Calculated properties

We ran HSE on C at the As position (3-fold site) in As₂Se₃ (space group C2/m, no. 12) (substituted fraction x = 1/12) (remark: doubtful: it includes the strain energy of another functional's geometry) and found that its substitution energy is 3.45 eV.
We ran r2SCAN+SOC on the (100) Ti₂PtSi₂ surface (space group P4/mbm, no. 127) (15.4 Å thick) and found that its calculated band gap is 0.00 eV.
We ran r2SCAN+rVV10 on amorphous La₀.₅Lu₀.₅O₁.₂₂₅N₀.₁₈₃ (remark: a learned potential made the glass; this method failed its lab check; its conductivities tend to be low) and found that its thermal conductivity at 300 K from Allen-Feldman theory is 0.708 W m-1 K-1 and its heat diffusivity at 300 K is 0.331 mm²/s.
When KCdZn₂(BO₃)₂F (space group P3̄1c, no. 163) is calculated with r²SCAN, the electric field gradient V_zz at F is 8.62 ×10²¹ V/m² and the asymmetry parameter η of the F EFG tensor is 0.00.
We ran r2SCAN with HSE06 band edges on Be on Al's site in AlF3 (space group Cmcm) (site 4a at 0 0 0) (remark: further charges may be stable) and found that its unpaired electron count at charge 0 is 1 and its unpaired electron count at charge -1 is 0.00.
We ran r²SCAN on CdTi₂O₅ (space group Cmcm, no. 63) and found that its low-frequency dielectric constant is 33.3.
We ran GGA-PBEsol on Sr2ThCu2S5 (space group C2/m) and found that its cell volume per atom is 21.5 Å3/atom.
When Ca3YTi4O12 (space group Pm) is calculated with r²SCAN, the magnetic moment is 0.05 μB/atom.